Q: What does r2SCAN+rVV10 shifted to the HSE06 gap give for monoclinic C12H12FeO6 (space group No. 14)?
A: The direct absorption onset at α = 10 μm⁻¹ is 1.28 eV.

Task: estimate the r2SCAN+U shifted to the HSE06 gap result for Ba2CoWO6 (space group Fm-3m).
Answer: direct absorption onset at α = 10 μm⁻¹ 4.28 eV, α_direct at λ = 589 nm 0.00 per μm and photovoltaic efficiency limit of a 0.5 μm film from direct optical transitions 0.3 %